With r²SCAN, we obtain for tetragonal GdTl (P4/mmm) a unscreened plasma energy of free electrons of 4.09 eV, a least unscreened plasma energy over polarisations of 2.16 eV, a lowest plasmon of 11.44 eV, a sunlight absorbed by an opaque piece of 43 %, a daylight through a 10 nm film of 22 % and a width of hyperbolic range of 0.00 eV.
Calculations on Ge5SbTe4 (I4/mmm) with r2SCAN+rVV10 yield a unscreened plasma energy of free electrons of 3.88 eV, a least unscreened plasma energy over polarisations of 3.04 eV, a lowest plasmon of 5.69 eV, a plasmonic quality −ε1/ε2 at 633 nm of 1.1, a sunlight absorbed by an opaque piece of 20 % and a daylight through a 10 nm film of 10 %.